Computed values

tetragonal CuAg2SiTe4 (space group I-4) / r2SCAN+rVV10 / NN Cu–Te separation: 2.54 angstrom / NN Si–Te separation: 2.54 angstrom / NN Ag–Te separation: 2.73 angstrom
orthorhombic PtPdMnSc (space group Pmmm) / DFT (r2SCAN) / NN Mn–Pt separation: 2.77 angstrom / NN Sc–Pd separation: 2.77 angstrom
tetragonal Am2CoRaS5 (space group I4/mcm) / DFT (r2SCAN) / NN Co–S separation: 2.25 angstrom / NN Am–S separation: 2.80 angstrom / NN Ra–S separation: 3.38 angstrom
tetragonal ZnCuSrGe2 (space group I-4m2) / DFT (r2SCAN) / NN Cu–Ge separation: 2.53 angstrom / NN Zn–Ge separation: 2.53 angstrom / NN Sr–Ge separation: 3.27 angstrom
orthorhombic InHgSr3 (space group Cmcm) / DFT (r2SCAN) / NN Sr–Hg separation: 3.41 angstrom / NN Sr–In separation: 3.42 angstrom
triclinic Mo5O14 (space group P-1) / r2SCAN+U / NN Mo–O separation: 1.74 angstrom
Mn2TiSnO6 (space group R3) / r2SCAN+U / NN Ti–O separation: 1.92 angstrom / NN Sn–O separation: 2.02 angstrom / NN Mn–O separation: 2.09 angstrom
monoclinic C17H18O2 (space group P21) / r2SCAN+rVV10 / NN C–H separation: 1.08 angstrom / NN C–O separation: 1.21 angstrom / NN C–C separation: 1.34 angstrom
MgGa6Al3 (space group P21/m) / DFT (r2SCAN) / NN Ga–Ga separation: 2.78 angstrom / NN Ga–Al separation: 2.80 angstrom / NN Mg–Ga separation: 2.86 angstrom
RhAuZn2 (space group P4/mmm) / DFT (r2SCAN) / NN Au–Zn separation: 2.67 angstrom / NN Rh–Zn separation: 2.67 angstrom
Ge3H (space group R-3m) / r2SCAN+rVV10 / NN Ge–H separation: 1.54 angstrom / NN Ge–Ge separation: 2.43 angstrom
Rb3K3CrBr8 (space group C2/m) / r2SCAN+U+rVV10 / NN Cr–Br separation: 2.60 angstrom / NN K–Br separation: 3.23 angstrom / NN Rb–Br separation: 3.35 angstrom
Rb4CeTb3S8 (space group R-3m) / r2SCAN+rVV10 / NN Tb–S separation: 2.78 angstrom / NN Ce–S separation: 2.85 angstrom / NN Rb–S separation: 3.27 angstrom
CsGeIBr2 (space group P4/mmm) / r2SCAN+rVV10 / NN Ge–Br separation: 2.76 angstrom / NN Ge–I separation: 2.92 angstrom / NN Cs–I separation: 3.90 angstrom
Ti3AuAl2 (space group P4/mmm) / DFT (r2SCAN) / NN Ti–Al separation: 2.84 angstrom / NN Au–Au separation: 2.85 angstrom / NN Ti–Ti separation: 2.85 angstrom
SrY2Se4 (space group Pnma) / r2SCAN+rVV10 / NN Y–Se separation: 2.80 angstrom / NN Sr–Se separation: 3.19 angstrom
rhombohedral GaRhNiLa (space group R3m) / DFT (r2SCAN) / NN Ni–Ga separation: 2.50 angstrom / NN Rh–Ga separation: 2.51 angstrom / NN La–Ni separation: 2.83 angstrom
TaZn2Ga (space group P4/mmm) / DFT (r2SCAN) / NN Ta–Ga separation: 2.73 angstrom / NN Zn–Zn separation: 2.73 angstrom
Ag3VSe4 (space group Pmn21) / r2SCAN+rVV10 / NN V–Se separation: 2.27 angstrom / NN Ag–Se separation: 2.58 angstrom
orthorhombic PuLiSbS4 (space group Imma) / r2SCAN+rVV10 / NN Li–S separation: 2.51 angstrom / NN Pu–S separation: 2.67 angstrom / NN Sb–S separation: 2.73 angstrom
orthorhombic CrGdON (space group Pca21) / DFT (r2SCAN) / NN Cr–N separation: 1.98 angstrom / NN Cr–O separation: 2.05 angstrom / NN Gd–O separation: 2.28 angstrom
tetragonal RhCo2Zr3 (space group P4/mmm) / DFT (r2SCAN) / NN Zr–Co separation: 2.77 angstrom / NN Zr–Rh separation: 2.83 angstrom
orthorhombic AmHgFrSe3 (space group Cmcm) / r2SCAN+rVV10 / NN Hg–Se separation: 2.61 angstrom / NN Am–Se separation: 2.95 angstrom / NN Fr–Se separation: 3.65 angstrom
tetragonal NbNa2CsO4 (space group I-42m) / DFT (r2SCAN) / NN Nb–O separation: 1.86 angstrom / NN Na–O separation: 2.39 angstrom / NN Cs–O separation: 2.95 angstrom
hexagonal ordered Zr0.5Ti0.5Sb0.5As0.5 (space group P63mc) / DFT (r2SCAN) / NN Ti–As separation: 2.56 angstrom / NN Zr–As separation: 2.68 angstrom / NN Ti–Sb separation: 2.83 angstrom
monoclinic PaSr3Na2Se6 (space group C2/m) / r2SCAN+rVV10 / NN Pa–Se separation: 2.88 angstrom / NN Na–Se separation: 3.04 angstrom / NN Sr–Se separation: 3.05 angstrom
Ba2(CN2)Br2 (space group C2/m) / r2SCAN+rVV10 / NN C–N separation: 1.23 angstrom / NN Ba–N separation: 2.78 angstrom / NN Ba–Br separation: 3.25 angstrom
monoclinic LiNa2K3TeO6 (space group Cc) / DFT (r2SCAN) / NN Li–O separation: 1.90 angstrom / NN Te–O separation: 1.94 angstrom / NN Na–O separation: 2.27 angstrom / NN K–O separation: 2.57 angstrom
monoclinic TiCoLi4O6 (space group C2) / r2SCAN+U / NN Co–O separation: 1.88 angstrom / NN Ti–O separation: 1.95 angstrom / NN Li–O separation: 1.99 angstrom
triclinic C6H11N15O6 (space group P-1) / r2SCAN+rVV10 / NN H–N separation: 1.01 angstrom / NN O–N separation: 1.23 angstrom / NN C–N separation: 1.31 angstrom / NN N–N separation: 1.33 angstrom / NN C–C separation: 1.39 angstrom
HfZn3 (space group R-3m) / DFT (r2SCAN) / NN Zn–Zn separation: 2.71 angstrom / NN Hf–Zn separation: 2.77 angstrom
Sr3Mg2Sn4 (space group C2/m) / DFT (r2SCAN) / NN Mg–Sn separation: 2.88 angstrom / NN Sr–Sn separation: 3.33 angstrom